Compound & Symmetry & Method & Interband ε$_{2}$ at 0.5 eV & Interband ε$_{2}$ at 0.75 eV & Interband ε$_{2}$ at 1 eV & Interband ε$_{2}$ at 1.25 eV & Interband ε$_{2}$ at 1.5 eV & Interband ε$_{2}$ at 2 eV \\
\hline
KTcP & P4/nmm, #129 & r²SCAN+rVV10 & 21 & 18 & 17 & 11 & 6.7 & 4.3 \\